Task: estimate the PET-OMat-S (machine-learned potential) result for α-sodium iridate.
Answer: unit cell volume 280.7 Å³ and number of formula units Z 4

Task: estimate the r2SCAN+rVV10 result for TeI2 (tellurium diiodide) (P42/mnm).
Answer: unit cell volume (Z = 2) 290.8 Å³

Task: estimate the GGA-PBE result for Ti3Ni4Sb4 (P-43m).
Answer: unit cell volume (Z = 1) 206.2 Å³

Q: What does r²SCAN give for D03 Ta3W?
A: The unit cell volume (16 atoms) is 277.9 Å³.

Task: estimate the optB88-vdW result for GeSb2SeTe3 (R3m).
Answer: unit cell volume (hexagonal axes, Z = 3) 661.1 Å³

Task: estimate the DFT-LDA result for CdHgBr4 (P-4m2).
Answer: unit cell volume 184.2 Å³, number of formula units Z 1 and volume per atom 30.70 Å³

Q: What does r²SCAN give for fluorite-type ScH2 (Fm-3m)?
A: The unit cell volume (12 atoms) is 108.6 Å³.

Task: estimate the r²SCAN result for Ca3Zr2O7 (I4/mmm).
Answer: unit cell volume 339.4 Å³, number of atoms in the cell 24 and volume per atom 14.14 Å³

Task: estimate the BLYP result for rock-salt ZrN (Fm-3m).
Answer: unit cell volume (Z = 4) 100.7 Å³

Task: estimate the HSE result for Ge2AsP (I41md).
Answer: unit cell volume 302.6 Å³ and number of atoms in the cell 16

Task: estimate the r2SCAN+rVV10 result for La4LuON4 (C2/m).
Answer: unit cell volume (20 atoms) 340.6 Å³ and volume per atom 17.03 Å³

Task: estimate the rVV10 result for W3SSe5 (P3m1).
Answer: unit cell volume (Z = 1) 187.9 Å³ and volume per atom 20.88 Å³

Q: What does DFT-LDA give for In3P2As (Cm)?
A: The unit cell volume (Z = 4) is 618.2 Å³.

Q: What does r²SCAN give for RbCdSbCl6 (P312)?
A: The unit cell volume (9 atoms) is 295.6 Å³ and the volume per atom is 32.84 Å³.

Q: What does optB88-vdW give for CdSnAsSb (R3m)?
A: The unit cell volume (hexagonal axes) is 390.1 Å³, the number of formula units Z is 3 and the volume per atom is 32.51 Å³.

Q: What does GGA-PBEsol give for Ca2ZnO3 (P21/m)?
A: The unit cell volume (Z = 2) is 146.0 Å³ and the volume per atom is 12.17 Å³.

Task: estimate the r2SCAN+rVV10 result for CaMg2Te3 (P63/mmc).
Answer: unit cell volume 335.5 Å³ and number of atoms in the cell 12

Q: What does r²SCAN give for Ga2GeO5 (P2/m)?
A: The unit cell volume is 335.0 Å³ and the number of formula units Z is 4.

Task: estimate the r²SCAN result for BaTe2 (barium ditelluride) (I4/mcm).
Answer: unit cell volume 474.5 Å³, number of atoms in the cell 12 and volume per atom 39.54 Å³

Q: What does SevenNet-0 (machine-learned potential) give for Ba2Ca2Li3MgZn4 (Pm)?
A: The unit cell volume is 316.5 Å³ and the number of formula units Z is 1.

Q: What does PBE+rVV10L give for Mn2FeCo (P4/mmm)?
A: The unit cell volume (8 atoms) is 89.81 Å³.

Task: estimate the RPBE result for In2Au3Sb5 (R3m).
Answer: unit cell volume (hexagonal axes, 30 atoms) 1007 Å³

Task: estimate the MS1 result for Y2InSn (Amm2).
Answer: unit cell volume (Z = 2) 221.9 Å³ and volume per atom 27.74 Å³

Task: estimate the r²SCAN result for W3O6(BO3)2 (P-3).
Answer: unit cell volume 216.2 Å³ and number of formula units Z 1

Task: estimate the PET-OMat-S (machine-learned potential) result for GaAl5As6 (Pmm2).
Answer: unit cell volume (Z = 1) 283.1 Å³

Q: What does mBEEF give for CsVOBr3Cl (P1)?
A: The unit cell volume (7 atoms) is 230.8 Å³.

Q: What does DFT-LDA give for AlBiO3 (C2/m)?
A: The unit cell volume (20 atoms) is 235.6 Å³.

Task: estimate the r²SCAN result for InGaSb2 (P3m1).
Answer: unit cell volume 128.1 Å³ and number of formula units Z 1

Q: What does PET-OMAD-S (machine-learned potential) give for La8Ag2Al (C2/m)?
A: The unit cell volume is 649.9 Å³ and the number of atoms in the cell is 22.

Q: What does SevenNet-l3i5 (machine-learned potential) give for V2MnCo (P4/mmm)?
A: The unit cell volume (Z = 1) is 47.89 Å³ and the volume per atom is 11.97 Å³.

Task: estimate the r²SCAN result for InMo2O4 (P-6m2).
Answer: unit cell volume 218.1 Å³ and number of formula units Z 2

Task: estimate the r²SCAN result for B6S (R-3m).
Answer: unit cell volume (hexagonal axes) 373.0 Å³ and number of atoms in the cell 42